First-principles data

Within r2SCAN, Ni2IrInB (P4/mmm) is found to have a net magnetization of 0.00 Bohr magnetons per atom.